First-principles data

As1 Fe1 Ta1 (space group F-43m) | r²SCAN | mean electron mass: 0.35 m_e
O6 Sn1 Sr1 Te1 (space group P312), vacancy on the Sr sublattice (V_{Sr}) | r2SCAN with HSE06 band edges | zero phonon line (electron capture at charge -1): 2.87 eV | relaxation energy (electron capture at charge -1): 1.24 eV | mean phonon energy (electron capture at charge -1): 60 meV | lower bound on the Huang Rhys factor (electron capture at charge -1): 20.8 | classical barrier to nonradiative capture (electron capture at charge -1): 0.54 eV | emission peak if radiative (electron capture at charge -1): 1.63 eV
Al2 Li2 O16 Te1 W3 (space group P2) | DD-r2SCANH with spin-orbit coupling | theoretical band gap: 5.45 eV
Mg6In5Ga (space group Cmmm) | r²SCAN | nearest neighbours (Mg–In): 3.05 Å | nearest neighbours (Mg–Ga): 3.06 Å